{"formula": "Sc2Tc intermetallic", "sg": "I4/mmm, #139", "xc": "r²SCAN", "magnetic moment [μB/formula unit]": 0.00}
{"formula": "Ni2MnFe intermetallic", "sg": "P4/mmm, #123", "xc": "WC", "magnetic moment [μB/formula unit]": 7.45}
{"formula": "Ca2FeO3 (calcium iron oxide)", "sg": "P-3m1, #164", "xc": "r2SCAN+rVV10", "net magnetic moment per f.u. [Bohr magnetons]": 4.00}
{"formula": "Li2IrPb intermetallic", "sg": "F-43m, #216", "xc": "r²SCAN", "total magnetic moment [μB per formula unit]": 0.00}
{"formula": "Ga11AlO18 (gallium aluminum oxide)", "sg": "P3, #143", "xc": "r²SCAN", "net magnetic moment [μB per formula unit]": 0.00}
{"formula": "Ta5Si8 (tantalum silicide)", "sg": "I4/mcm, #140", "xc": "r²SCAN", "total spin moment per formula unit [μB]": 0.00}
{"formula": "LiCu2", "sg": "R-3m", "xc": "optB86b-vdW", "total magnetic moment [μB/formula unit]": 0.00}
{"formula": "MgGeTeO6", "sg": "P312", "xc": "HSE", "total spin moment [μB/formula unit]": 0.00}
{"formula": "CrTaO4 (chromium tantalum oxide)", "sg": "P2/c, #13", "xc": "r²SCAN", "net moment [μB/formula unit]": 0.00}
{"formula": "GaAlAsP", "sg": "R3m, #160", "xc": "r²SCAN", "total magnetic moment [μB per formula unit]": 0.00}
{"formula": "Sc3GeTe2", "sg": "Fddd, #70", "xc": "r²SCAN", "total spin moment per formula unit [μB]": 0.00}
{"formula": "Sn14RuTe13 (tin ruthenium telluride)", "sg": "R-3, #148", "xc": "GGA-PBEsol", "total spin moment [μB per formula unit]": 0.00}